First-principles data

## monoclinic Mg2Ga2Al3 (C2/m)
DFT (r2SCAN) results
cell volume (14 atoms): 254.4 Å³
volume per atom: 18.17 Å³

## PdTa2Se6 (C2/m)
r2SCAN+rVV10 results
unit cell volume: 401.6 Å³
number of atoms in the cell: 18

## monoclinic TaMnFe2Co4As4 (Pm)
DFT (r2SCAN) results
unit cell volume: 157.3 Å³
number of atoms in the cell: 12

## β-WB (Cmcm)
DFT (r2SCAN) results
unit cell volume: 83.00 Å³
number of formula units Z: 4